Computed values

When Sn5GePb4 [Imm2] is calculated with LDA, the volume of the conventional unit cell (20 atoms) is 691.0 Å³.